Calculated properties

When Ni<sub>6</sub>Ca<sub>2</sub>P<sub>5</sub> (space group I4/mmm, #139) is calculated with PBE, the volume of the conventional unit cell (26 atoms) is 356.2 Å³.
We ran BLYP on infinite-layer CuCaO<sub>2</sub> and found that its volume of the conventional unit cell is 50.52 Å³ and its number of atoms in the cell is 4.
When Ta<sub>5</sub>C<sub>3</sub>Sb<sub>2</sub> (space group R-3m, #166) is calculated with HSE12s, the volume of the conventional unit cell (hexagonal axes, Z = 3) is 437.4 Å³.
When WC (space group P4/nmm) is calculated with MACE-MPA-0 (machine-learned potential), the volume of the conventional unit cell (4 atoms) is 41.64 Å³.
We ran MACE-MPA-0 (machine-learned potential) on Ni<sub>3</sub>VScN<sub>5</sub> (space group Amm2, #38) and found that its volume of the conventional unit cell (20 atoms) is 280.4 Å³.
We ran r2SCAN on ZnLu<sub>2</sub>O<sub>4</sub> (space group Fd-3m, #227) and found that its volume of the conventional unit cell is 751.0 Å³ and its number of atoms in the cell is 56.
When C<sub>4</sub>H<sub>7</sub>I<sub>2</sub>NTe<sub>2</sub> (space group Cc, #9) is calculated with SevenNet-l3i5 (machine-learned potential), the volume of the conventional unit cell is 1263 Å³ and the number of atoms in the cell is 64.
We ran PBEsol on Cd<sub>3</sub>ZnTe<sub>4</sub> (space group P-43m, #215) and found that its volume of the conventional unit cell (8 atoms) is 260.9 Å³.
We ran SCAN on Hf<sub>2</sub>LaKO<sub>6</sub> (space group Amm2, #38) and found that its volume of the conventional unit cell is 272.3 Å³, its number of formula units Z is 2 and its volume per atom is 13.61 Å³.
We ran BEEF-vdW on PtPdTe3S (space group P3m1) and found that its volume of the conventional unit cell (6 atoms) is 145.1 Å³.
We ran r2SCAN on CuSc<sub>3</sub>O (space group Cmcm, #63) and found that its volume of the conventional unit cell is 321.0 Å³ and its number of atoms in the cell is 20.
When CrNiDy<sub>3</sub>Se<sub>7</sub> (space group P6<sub>3</sub>, #173) is calculated with PBE, the volume of the conventional unit cell (24 atoms) is 560.6 Å³ and the volume per atom is 23.36 Å³.